We ran r²SCAN on CdCo3O4 [P-4m2, tetragonal] (remark: not the ground state) and found that its theoretical density is 5.763 g cm⁻³, its mean nearest-neighbor separation is 1.998 angstrom, its unit-cell parameter a is 3.339 angstrom, its lattice parameter c is 9.131 angstrom and its average distance from the Co site to its 4 nearest neighbors is 1.972 angstrom.
When LaMg2Sn [P4/mmm, tetragonal] is calculated with r²SCAN (remark: metallic, and in good metals electrons carry most of the heat), the bulk-to-shear modulus ratio is 1.32, the longitudinal speed of sound is 4.49 km s⁻¹, the shear sound velocity is 2.76 km s⁻¹, the mean acoustic wave velocity is 3.04 km s⁻¹, the ΘD is 302 K and the κ_min is 0.62 W m-1 K-1.
When the (10-17) face of YHfN2 [R-3m, rhombohedral] is calculated with r²SCAN, the surface energy per unit area is 1.83 J/m^2.
When YCu2GeSi [I4mm, tetragonal] is calculated with r²SCAN, the minimum optical phonon frequency ω_min at the Γ point (imaginary modes negative) is 91.03 cm-1.
We ran CAM-B3LYP on MgHg5S3Se3 [P3m1, trigonal] and found that its calculated smallest valence-to-conduction band gap at the same k-point is 2.802 eV.
When AcAlO3 [Pm-3m, cubic] (temperature: 300) is calculated with HSE, the lattice thermal conductivity (LTC) along the highest-LTC direction, HSE06-BTE, 300 K is 15.09 W m-1 K-1, the mean phonon thermal conductivity κph at room temperature for isotopically pure material (Boltzmann transport, HSE06) is 15.11 W m-1 K-1, the 4ph share of the total scattering rate of heat-carrying phonons at room temperature (HSE06 phonon BTE) is 5.4 %, the phonon mean free path at which the normalized cumulative κL reaches 0.5 (BTE with HSE06, T = 300 K) is 15.0 nm, the a-axis lattice thermal conductivity at room temperature (BTE, HSE06) is 15.09 W m-1 K-1 and the BTE-calculated LTC along the b axis at room temperature using HSE06 is 15.09 W m-1 K-1.
When LaAgSeTe [R-3m] is calculated with HSE, the formation enthalpy is -1.40 eV/atom.
We ran r²SCAN on La4ScMg [P4/mmm, tetragonal] and found that its ρλ figure of merit along the worst transport axis is 32.9 ×10⁻¹⁶ Ω m² and its spin polarization of the current is 22 %.
When a film of SiC(110) (F-43m) on tetragonal PbTiO3(100) is calculated with r2SCAN+rVV10, the work of separation per unit area is 2.40 J/m^2, the minimum interfacial distance is 1.66 angstrom and the interfacial dipole shift is 1.91 eV.
We ran r2SCAN+rVV10 on In4AtBr3 [Cmmm, orthorhombic] and found that its Vzz(At) is 3.41 ×10²¹ V/m² and its ηQ(At) is 0.70.
When RbCoFeF6 [P-1] is calculated with HSE, the maximum magnitude of the atomic-sphere moment μ(Fe) is 4.10 Bohr magnetons, the maximum magnitude of the atomic-sphere moment μ(Co) is 2.63 Bohr magnetons and the maximum magnitude of the atomic-sphere moment μ(F) is 0.12 Bohr magnetons.
When NaAgPo [P4/nmm, tetragonal] is calculated with r2SCAN+rVV10, the Vzz(Na) is 0.25 ×10²¹ V/m², the ηQ(Na) is 0.00, the modulus of the sodium nuclear quadrupole coupling e²Qq/h is 0.631 MHz, the position of the highest-frequency peak in the sodium NQR spectrum is 0.315 MHz, the Vzz(Ag) is -1.57 ×10²¹ V/m² and the ηQ(Ag) is 0.00.
When YCl [R-3m] is calculated with r2SCAN+rVV10, the layer thickness z_max − z_min from atomic coordinates is 6.22 angstrom, the layer strain upon isolation from the bulk is 0.0 %, the repeat distance per layer in the bulk is 9.20 angstrom and the shortest distance between atoms in adjacent layers is 3.69 angstrom.
We ran r2SCAN+rVV10 on C14H12INTe [P-1, triclinic] and found that its Vzz(I) is 45.9 ×10²¹ V/m², its ηQ(I) is 0.09, its modulus of the iodine nuclear quadrupole coupling e²Qq/h is 763 MHz and its position of the highest-frequency peak in the iodine NQR spectrum is 229 MHz.
When Dy2ZnS4 [Pnma, orthorhombic] is calculated with r²SCAN, the modulus of rigidity is 30.1 GPa, the Young's modulus (Y) is 79.2 GPa, the Poisson's coefficient ν is 0.32, the theoretical density is 5.14 g cm⁻³, the modulus of hydrostatic compression is 71.8 GPa and the Ranganathan–Ostoja-Starzewski anisotropy index is 0.04.
When CsAsOF2 [P2_12_12_1, orthorhombic] (temperature: 300) is calculated with Boltzmann equation in r2SCAN, the average lattice thermal conductivity at room temperature from the Boltzmann transport equation with r2SCAN is 0.81 W m-1 K-1, the lattice contribution to the thermal conductivity along the least conducting axis at room temperature, calculated by solving the BTE with the r²SCAN functional is 0.45 W m-1 K-1, the max-to-min anisotropy ratio of the phonon thermal conductivity at room temperature from r²SCAN BTE calculations is 2.39, the mode-averaged phonon linewidth normalized by frequency at room temperature with the r2SCAN meta-GGA is 7.2 % and the relative coherence contribution to the lattice thermal conductivity at room temperature (r2SCAN) is 29 %.